Computed values

With r2SCAN with HSE06 band edges, we obtain for Cl on the O site in orthorhombic yttrium scandate (space group No. 73) (Wyckoff position 16f (0.12, 0.11, 0.16), at the chemical potential limit most favorable to the defect) a formation energy with the Fermi level at midgap of 0.01 eV.
With r2SCAN with HSE06 band edges, we obtain for F on the Se site in orthorhombic Cu3NbSe2S2 (space group No. 35) (at the allowed chemical potentials that minimize its formation energy) a formation energy with the Fermi level at midgap of 1.92 eV.
Calculations on Al on Zr's site in Mg4ZrN4 (space group P-1) (in the growth that favours it most) with r2SCAN with HSE06 band edges yield a formation energy with the Fermi level at midgap of 0.66 eV.
Calculations on F on S's site in Cs3AsS4 (space group Pnma) (site 4c at 0.21 0.25 0.75, in the growth that favours it most) with r2SCAN+rVV10 with HSE06 band edges (remark: further charges may be stable) yield a formation energy with the Fermi level at midgap of 0.76 eV.
Calculations on interstitial H in 2H-YCuO2 (space group No. 194) (at the allowed chemical potentials that minimize its formation energy) with r2SCAN with HSE06 band edges yield a formation energy with the Fermi level at midgap of 1.71 eV.
With r2SCAN with HSE06 band edges, we obtain for As on the Si site in monoclinic sodium silicide (space group No. 15) (Wyckoff position 8f (0.06, 0.2, 0.69), at the chemical potential limit most favorable to the defect) a formation energy with the Fermi level at midgap of 1.19 eV.
With r2SCAN with HSE06 band edges, we obtain for Li on the Pb site in cerussite (lead carbonate) (at the allowed chemical potentials that minimize its formation energy) (remark: further charges may be stable) a formation energy with the Fermi level at midgap of 0.42 eV.
With r2SCAN+rVV10 with HSE06 band edges, we obtain for interstitial H in MgCdZn2Te4 (space group I-42m) (in the growth that favours it most) a formation energy with the Fermi level at midgap of 1.97 eV.
With r2SCAN+rVV10 with HSE06 band edges, we obtain for interstitial O in C3H3InO6 (space group P63) (in equilibrium with the phases into which the crystal would decompose) a formation energy with the Fermi level at midgap of 3.35 eV.
Calculations on a Nb vacancy in monoclinic Nb2SiTe4 (space group No. 14) (crystallographic site 4e at (0.35, 0.71, 0.25), synthesis conditions most favoring the defect) with r2SCAN+rVV10 with HSE06 band edges yield a formation energy with the Fermi level at midgap of 1.25 eV.
Calculations on interstitial O in NaCa2Si3O8(OH) (space group P-1) (in the growth that favours it most) with r2SCAN with HSE06 band edges yield a formation energy with the Fermi level at midgap of 2.47 eV.
Calculations on Sb on Te's site in Sn2TeSe6 (space group C2/m) (in the growth that favours it most) with r2SCAN+rVV10 with HSE06 band edges yield a formation energy with the Fermi level at midgap of 0.22 eV.
With r2SCAN+rVV10 with HSE06 band edges, we obtain for Li on Cd's site in HgCd3Cl8 (space group R-3m) (in equilibrium with the phases into which the crystal would decompose) (remark: further charges may be stable) a formation energy with the Fermi level at midgap of 0.69 eV.
Calculations on Al on the Te site in monoclinic TeSeO4 (space group No. 9) (at the allowed chemical potentials that minimize its formation energy) with r2SCAN with HSE06 band edges (remark: further charges may be stable) yield a formation energy with the Fermi level at midgap of 0.66 eV.
With r2SCAN+rVV10 with HSE06 band edges, we obtain for Se on S's site in CsDyS4 (space group P4/nbm) (in the growth that favours it most) (remark: further charges may be stable) a formation energy with the Fermi level at midgap of 0.18 eV.
Calculations on Se on the As site in orthorhombic Ca2MgAs2 (space group No. 36) (Wyck. 4a, frac. coords. 0 0.18 0.75, most defect-favoring growth limit) with r2SCAN+rVV10 with HSE06 band edges yield a formation energy with the Fermi level at midgap of 0.45 eV.
Calculations on a native As interstitial in orthorhombic InAsS3 (space group No. 62) (at the allowed chemical potentials that minimize its formation energy) with r2SCAN+rVV10 with HSE06 band edges yield a formation energy with the Fermi level at midgap of 0.20 eV.
Calculations on O on Br's site in Cu3P4S3Br3 (space group Pnma) (site 8d at 0.2 0.05 0.84, in equilibrium with the phases into which the crystal would decompose) with r2SCAN with HSE06 band edges yield a formation energy with the Fermi level at midgap of 2.90 eV.
With r2SCAN+rVV10 with HSE06 band edges, we obtain for a native Rb interstitial in cubic RbPaS3 (space group No. 221) (at the allowed chemical potentials that minimize its formation energy) (remark: further charges may be stable) a formation energy with the Fermi level at midgap of 1.43 eV.
With r2SCAN with HSE06 band edges, we obtain for Ge on Ga's site in TaPtGa (space group F-43m) (in the growth that favours it most) (remark: further charges may be stable) a formation energy with the Fermi level at midgap of -0.20 eV.
Calculations on interstitial O in CdZnO2 (space group Pna21) (in the growth that favours it most) with r2SCAN with HSE06 band edges yield a formation energy with the Fermi level at midgap of 2.72 eV.
With r2SCAN with HSE06 band edges, we obtain for Er on the Ca site in monoclinic Ca2Ti3O8 (space group No. 12) (at the allowed chemical potentials that minimize its formation energy) (remark: further charges may be stable) a formation energy with the Fermi level at midgap of -1.76 eV.
With r2SCAN+rVV10 with HSE06 band edges, we obtain for P on the Si site in tetragonal Cd2GeSiAs4 (space group No. 82) (at the allowed chemical potentials that minimize its formation energy) a formation energy with the Fermi level at midgap of 0.92 eV.
Calculations on a Mg-on-Hg antisite in trigonal MgHgSe2 (space group No. 156) (at the allowed chemical potentials that minimize its formation energy) with r2SCAN+rVV10 with HSE06 band edges yield a formation energy with the Fermi level at midgap of -0.07 eV.